Crystal  Space group  Functional  Result
PdIrZrSc  F-43m  r2SCAN  plasma frequency 4.75 eV; rms Fermi velocity 5.06 ×10⁵ m/s; resistivity times mean free path 11.7 ×10⁻¹⁶ Ω m²
ZnPtTi  P6<sub>3</sub>/mmc  r2SCAN  plasma frequency 3.83 eV; rms Fermi velocity 4.40 ×10⁵ m/s; resistivity times mean free path 16.2 ×10⁻¹⁶ Ω m²; lowest plasma frequency 3.49 eV; highest plasma frequency 3.99 eV; resistivity times mean free path along best axis 14.8 ×10⁻¹⁶ Ω m²